Calculated properties

Pd15PtIn4 (P4/mmm); r2SCAN meta-GGA; unscreened Drude plasma frequency ħω_p 3.79 eV; minimum Drude plasma frequency over polarization directions 3.11 eV; localised surface plasmon Q factor (−ε1/ε2) for 633 nm light 0.27; fraction of incident sunlight absorbed by an opaque specimen 33 %; visible light transmittance of a 10 nm film 21 %; width of the hyperbolic region 0.00 eV
LaMg3Ru (P21/m); r2SCAN meta-GGA; unscreened Drude plasma frequency ħω_p 2.76 eV; minimum Drude plasma frequency over polarization directions 2.29 eV; lowest plasmon energy 10.96 eV; localised surface plasmon Q factor (−ε1/ε2) for 633 nm light 0.31; fraction of incident sunlight absorbed by an opaque specimen 38 %; visible light transmittance of a 10 nm film 26 %
SrY4Se5 (C2/m); r2SCAN+rVV10; unscreened Drude plasma frequency ħω_p 3.74 eV; minimum Drude plasma frequency over polarization directions 2.63 eV; lowest plasmon energy 2.48 eV; width of the transparent region above the plasmon frequency 0.00 eV; localised surface plasmon Q factor (−ε1/ε2) for 633 nm light 1.6; fraction of incident sunlight absorbed by an opaque specimen 39 %
MgZr5Ir6 (Immm); r2SCAN meta-GGA; unscreened Drude plasma frequency ħω_p 4.58 eV; minimum Drude plasma frequency over polarization directions 3.32 eV; lowest plasmon energy 13.40 eV; localised surface plasmon Q factor (−ε1/ε2) for 633 nm light 0.07; fraction of incident sunlight absorbed by an opaque specimen 41 %; visible light transmittance of a 10 nm film 23 %
LaNiIr (C2/m); r2SCAN meta-GGA; unscreened Drude plasma frequency ħω_p 2.90 eV; minimum Drude plasma frequency over polarization directions 2.02 eV; lowest plasmon energy 11.54 eV; fraction of incident sunlight absorbed by an opaque specimen 41 %; visible light transmittance of a 10 nm film 18 %; width of the hyperbolic region 0.00 eV
AgScSbS4 (Imma); r2SCAN meta-GGA; unscreened Drude plasma frequency ħω_p 2.28 eV; minimum Drude plasma frequency over polarization directions 1.83 eV; lowest plasmon energy 17.92 eV; fraction of incident sunlight absorbed by an opaque specimen 74 %; visible light transmittance of a 10 nm film 60 %; width of the hyperbolic region 0.03 eV
ScZr2Rh (I4/mmm); r2SCAN meta-GGA; unscreened Drude plasma frequency ħω_p 3.84 eV; minimum Drude plasma frequency over polarization directions 2.86 eV; lowest plasmon energy 14.16 eV; localised surface plasmon Q factor (−ε1/ε2) for 633 nm light 0.23; fraction of incident sunlight absorbed by an opaque specimen 39 %; visible light transmittance of a 10 nm film 24 %
Sc3Mg2Ag4 (P-3m1); r2SCAN meta-GGA; unscreened Drude plasma frequency ħω_p 3.29 eV; lowest plasmon energy 11.29 eV; localised surface plasmon Q factor (−ε1/ε2) for 633 nm light 0.46; fraction of incident sunlight absorbed by an opaque specimen 37 %; visible light transmittance of a 10 nm film 38 %; width of the hyperbolic region 0.00 eV
Y2Ir4GeSi3 (P-4m2); r2SCAN meta-GGA; unscreened Drude plasma frequency ħω_p 4.03 eV; minimum Drude plasma frequency over polarization directions 2.18 eV; lowest plasmon energy 19.56 eV; localised surface plasmon Q factor (−ε1/ε2) for 633 nm light 0.07; fraction of incident sunlight absorbed by an opaque specimen 45 %; visible light transmittance of a 10 nm film 29 %
MnAl (Pmma); r2SCAN meta-GGA; unscreened Drude plasma frequency ħω_p 2.96 eV; minimum Drude plasma frequency over polarization directions 2.76 eV; lowest plasmon energy 17.64 eV; localised surface plasmon Q factor (−ε1/ε2) for 633 nm light 0.16; fraction of incident sunlight absorbed by an opaque specimen 42 %; visible light transmittance of a 10 nm film 25 %
La2Au3Zn (Fmmm); r2SCAN meta-GGA; unscreened Drude plasma frequency ħω_p 4.33 eV; minimum Drude plasma frequency over polarization directions 3.95 eV; lowest plasmon energy 11.79 eV; localised surface plasmon Q factor (−ε1/ε2) for 633 nm light 1.3; fraction of incident sunlight absorbed by an opaque specimen 33 %; visible light transmittance of a 10 nm film 44 %
SrRh4As2 (P4_2/mnm); r2SCAN meta-GGA; unscreened Drude plasma frequency ħω_p 3.86 eV; minimum Drude plasma frequency over polarization directions 2.78 eV; lowest plasmon energy 15.70 eV; localised surface plasmon Q factor (−ε1/ε2) for 633 nm light 0.29; fraction of incident sunlight absorbed by an opaque specimen 38 %; visible light transmittance of a 10 nm film 20 %
Pd2VAl (P4/mmm); r2SCAN meta-GGA; unscreened Drude plasma frequency ħω_p 3.79 eV; minimum Drude plasma frequency over polarization directions 3.47 eV; lowest plasmon energy 16.64 eV; fraction of incident sunlight absorbed by an opaque specimen 43 %; visible light transmittance of a 10 nm film 20 %; width of the hyperbolic region 0.00 eV
NbV2Sn (P4/mmm); r2SCAN meta-GGA; unscreened Drude plasma frequency ħω_p 3.24 eV; minimum Drude plasma frequency over polarization directions 3.15 eV; lowest plasmon energy 18.44 eV; fraction of incident sunlight absorbed by an opaque specimen 44 %; visible light transmittance of a 10 nm film 16 %; width of the hyperbolic region 0.00 eV
CaHfBi2 (R3m); r2SCAN+rVV10; unscreened Drude plasma frequency ħω_p 2.79 eV; minimum Drude plasma frequency over polarization directions 2.69 eV; lowest plasmon energy 14.00 eV; fraction of incident sunlight absorbed by an opaque specimen 56 %; visible light transmittance of a 10 nm film 38 %; width of the hyperbolic region 0.00 eV
Hf3Pt2AuZn3 (P-62m); r2SCAN meta-GGA; unscreened Drude plasma frequency ħω_p 3.70 eV; minimum Drude plasma frequency over polarization directions 2.26 eV; lowest plasmon energy 13.64 eV; fraction of incident sunlight absorbed by an opaque specimen 44 %; visible light transmittance of a 10 nm film 17 %; width of the hyperbolic region 0.00 eV